crystal, symmetry, case, method, remark, result
rutile SnO₂, -, Gd-for-Sn substitution, r2SCAN with HSE06 band edges, further charges may be stable, no-phonon line energy for electron trapping by the defect in charge state 0 1.95 eV; relaxation energy for electron capture in charge state 0 1.06 eV; average phonon energy for electron capture in charge state 0 49 meV; lower bound on the Huang–Rhys factor S for electron capture in charge state 0 21.8; classical barrier for electron capture by multiphonon emission at a center of charge 0 0.19 eV; peak emission energy E_em for electron capture at charge 0 (if radiative) 0.89 eV
Ba4PtTi2O10, Cmce, Al on Ti's site, r2SCAN with HSE06 band edges, -, no-phonon line energy for electron trapping by the defect in charge state 0 2.90 eV; relaxation energy for electron capture in charge state 0 0.75 eV; average phonon energy for electron capture in charge state 0 67 meV; lower bound on the Huang–Rhys factor S for electron capture in charge state 0 11.3; classical barrier for electron capture by multiphonon emission at a center of charge 0 1.52 eV; peak emission energy E_em for electron capture at charge 0 (if radiative) 2.14 eV
YAgTe₂, P4̄2₁m, Fe-for-Y substitution, r2SCAN+rVV10 with HSE06 band edges, further charges may be stable, no-phonon line energy for electron trapping by the defect in charge state 0 1.19 eV; relaxation energy for electron capture in charge state 0 0.15 eV; average phonon energy for electron capture in charge state 0 16 meV; lower bound on the Huang–Rhys factor S for electron capture in charge state 0 9.6; classical barrier for electron capture by multiphonon emission at a center of charge 0 1.79 eV; peak emission energy E_em for electron capture at charge 0 (if radiative) 1.04 eV
Tm₃B₅O₁₂, Pmna, Tm interstitial, r2SCAN with HSE06 band edges, -, "zero-phonon line (ZPL) for hole capture at q = +2 4.75 eV; relaxation energy E_rel (hole capture, initial charge +2) 1.09 eV; avg. phonon energy (h⁺ capture at q = +2) 76 meV; lower bound on the electron–phonon coupling strength (Huang–Rhys S) for hole capture at defect charge +2 14.3; ΔE_b (classical, nonradiative hole capture, q = +2) 3.09 eV; free-to-bound emission peak (radiative hole capture, initial q = +2) 3.66 eV"
HfS₃, P2₁/m, "N-for-S substitution, reduced coordinates (0.62, 0.25, 0.83), position 2e", r2SCAN+rVV10 with HSE06 band edges, -, "zero-phonon line (ZPL) for hole capture at q = -1 1.22 eV; relaxation energy E_rel (hole capture, initial charge -1) 0.51 eV; avg. phonon energy (h⁺ capture at q = -1) 34 meV; lower bound on the electron–phonon coupling strength (Huang–Rhys S) for hole capture at defect charge -1 14.8; ΔE_b (classical, nonradiative hole capture, q = -1) 0.25 eV; free-to-bound emission peak (radiative hole capture, initial q = -1) 0.71 eV"
Sr7Zr(BO3)6, R-3, interstitial O, r2SCAN with HSE06 band edges, further charges may be stable, no-phonon line energy for electron trapping by the defect in charge state -1 3.18 eV; relaxation energy for electron capture in charge state -1 2.02 eV; peak emission energy E_em for electron capture at charge -1 (if radiative) 1.16 eV; emission FWHM at 300 K for electron capture in charge state -1 0.94 eV
ordered AlSb₀.₅As₀.₅, P4̄m2, Mn-for-Al substitution, r2SCAN+rVV10 with HSE06 band edges, -, no-phonon line energy for electron trapping by the defect in charge state 0 0.72 eV; relaxation energy for electron capture in charge state 0 0.16 eV; average phonon energy for electron capture in charge state 0 35 meV; peak emission energy E_em for electron capture at charge 0 (if radiative) 0.56 eV
BaLa2PtO5, P4/mbm, La on Ba's site, r2SCAN with HSE06 band edges, -, "zero-phonon line (ZPL) for hole capture at q = 0 2.83 eV; relaxation energy E_rel (hole capture, initial charge 0) 1.10 eV; avg. phonon energy (h⁺ capture at q = 0) 66 meV; lower bound on the electron–phonon coupling strength (Huang–Rhys S) for hole capture at defect charge 0 16.8; ΔE_b (classical, nonradiative hole capture, q = 0) 0.68 eV; free-to-bound emission peak (radiative hole capture, initial q = 0) 1.73 eV"
cubic Y₂O₃, Ia3̄, "Ba-for-Y substitution, crystallographic site 8a located at 0, 0, 0", DFT-HSE06, further charges may be stable, no-phonon line energy for electron trapping by the defect in charge state 0 4.87 eV; relaxation energy for electron capture in charge state 0 1.37 eV; average phonon energy for electron capture in charge state 0 52 meV; lower bound on the Huang–Rhys factor S for electron capture in charge state 0 26.2; classical barrier for electron capture by multiphonon emission at a center of charge 0 2.24 eV; peak emission energy E_em for electron capture at charge 0 (if radiative) 3.50 eV
ordered In₀.₇₅Al₀.₂₅As, P4̄3m, As interstitial, r2SCAN+rVV10 with HSE06 band edges, further charges may be stable, no-phonon line energy for electron trapping by the defect in charge state +3 0.75 eV; relaxation energy for electron capture in charge state +3 0.45 eV; average phonon energy for electron capture in charge state +3 13 meV; lower bound on the Huang–Rhys factor S for electron capture in charge state +3 33.9; classical barrier for electron capture by multiphonon emission at a center of charge +3 0.05 eV
Ba₃TiS₅, I4/mcm, "K-for-Ba substitution, Wyck. 8h, x/a = 0.16, y/b = 0.66, z/c = 0", r2SCAN+rVV10 with HSE06 band edges, -, no-phonon line energy for electron trapping by the defect in charge state 0 1.86 eV; relaxation energy for electron capture in charge state 0 0.30 eV; average phonon energy for electron capture in charge state 0 23 meV; lower bound on the Huang–Rhys factor S for electron capture in charge state 0 12.9; classical barrier for electron capture by multiphonon emission at a center of charge 0 2.01 eV; peak emission energy E_em for electron capture at charge 0 (if radiative) 1.56 eV
CsSbF₆, R3̄, F vacancy, r2SCAN with HSE06 band edges, -, "zero-phonon line (ZPL) for hole capture at q = 0 4.36 eV; relaxation energy E_rel (hole capture, initial charge 0) 2.02 eV; avg. phonon energy (h⁺ capture at q = 0) 42 meV; ΔE_b (classical, nonradiative hole capture, q = 0) 0.68 eV; free-to-bound emission peak (radiative hole capture, initial q = 0) 2.34 eV; FWHM at 300 K of the luminescence from hole capture by a centre of charge 0 0.84 eV"
InO, I4/mmm, O vacancy, r2SCAN with HSE06 band edges, further charges may be stable, "zero-phonon line (ZPL) for hole capture at q = 0 1.35 eV; relaxation energy E_rel (hole capture, initial charge 0) 0.56 eV; avg. phonon energy (h⁺ capture at q = 0) 30 meV; lower bound on the electron–phonon coupling strength (Huang–Rhys S) for hole capture at defect charge 0 18.3; ΔE_b (classical, nonradiative hole capture, q = 0) 0.28 eV; free-to-bound emission peak (radiative hole capture, initial q = 0) 0.79 eV"
ThNI, P4/nmm, I vacancy, r2SCAN+rVV10 with HSE06 band edges, further charges may be stable, "zero-phonon line (ZPL) for hole capture at q = 0 2.73 eV; relaxation energy E_rel (hole capture, initial charge 0) 0.48 eV; avg. phonon energy (h⁺ capture at q = 0) 44 meV; lower bound on the electron–phonon coupling strength (Huang–Rhys S) for hole capture at defect charge 0 10.9; ΔE_b (classical, nonradiative hole capture, q = 0) 2.60 eV; free-to-bound emission peak (radiative hole capture, initial q = 0) 2.24 eV"
alpha-BaHf(PO₄)₂, -, Ba vacancy, r2SCAN with HSE06 band edges, -, no-phonon line energy for electron trapping by the defect in charge state -1 4.73 eV; relaxation energy for electron capture in charge state -1 1.60 eV; average phonon energy for electron capture in charge state -1 84 meV; classical barrier for electron capture by multiphonon emission at a center of charge -1 1.53 eV; peak emission energy E_em for electron capture at charge -1 (if radiative) 3.13 eV; emission FWHM at 300 K for electron capture in charge state -1 0.90 eV
B-Ta₂O₅, -, "H-for-O substitution, Wyckoff position 8f (0.11, 0.45, 0.97)", DFT-HSE06, further charges may be stable, "zero-phonon line (ZPL) for hole capture at q = 0 4.33 eV; relaxation energy E_rel (hole capture, initial charge 0) 0.75 eV; avg. phonon energy (h⁺ capture at q = 0) 95 meV; lower bound on the electron–phonon coupling strength (Huang–Rhys S) for hole capture at defect charge 0 7.9; ΔE_b (classical, nonradiative hole capture, q = 0) 4.27 eV; free-to-bound emission peak (radiative hole capture, initial q = 0) 3.58 eV"